{"compound": "K2ThF6", "space_group": "#189", "method": "r2SCAN+rVV10", "theoretical density [g/cc]": 5.06, "energy above the convex hull of competing phases [meV/atom]": -34, "energy of cohesion [eV per atom]": 5.43, "experimental value": "density 4910 kg/m³ (hexagonal)"}
{"compound": "SrBiO2Br", "space_group": "#63", "method": "DFT (PBE)", "theoretical density [g/cc]": 6.14, "energy above the convex hull of competing phases [meV/atom]": -96, "energy of cohesion [eV per atom]": 4.29}